{"formula": "C12H16O3", "sg": "#2", "xc": "r2SCAN+rVV10", "average Bader charge of C [e]": 0.17, "average Bader charge of H [e]": 0.10, "average Bader charge of O [e]": -1.22}
{"formula": "GdUH2I4", "sg": "#187", "case": "at 600 K", "xc": "r2SCAN+rVV10", "size of cubic forces relative to harmonic forces in per cent for classical thermal motion": 27, "4ph percentage of the scattering rate of heat-carrying modes": 14, "wave-like tunneling share of κ_L in percent": 2}
{"formula": "Nb2V4W3", "sg": "P-3m1", "xc": "r²SCAN", "ε′(633 nm)": -1.2, "ε″(633 nm)": 26}
{"formula": "Rh5Be7", "sg": "#71", "xc": "r²SCAN", "occupation n_4d per Rh atom": 8.3, "occupied Rh 4d band center relative to the Fermi level [eV]": -2.86}